DFT results

With PBEsol, we obtain for Sn2Mg2PAs3 (#5) a θD from the mean sound velocity of 257.7 K.
With PET-OMAD-S (machine-learned potential), we obtain for monoclinic nickel diphosphide (#15) a θD from the mean sound velocity of 509.2 K.
With PBEsol, we obtain for PdTaSi (#62) a θD from the mean sound velocity of 374.3 K.
With PBEsol, we obtain for Ba2Ag2ZnO2S2 (I4/mmm) a θD from the mean sound velocity of 309.2 K.
Calculations on HfVWSi6 (Fmm2) with PBEsol yield a θD from the mean sound velocity of 575.0 K.
Calculations on Zr5SiN8 (R-3m) with PBEsol yield a θD from the mean sound velocity of 518.4 K.
With HISS, we obtain for InLiHf2 (#123) a θD from the mean sound velocity of 261.7 K.
With MACE-MPA-0 (machine-learned potential), we obtain for Ni2Nb3Ta (#38) a θD from the mean sound velocity of 251.7 K.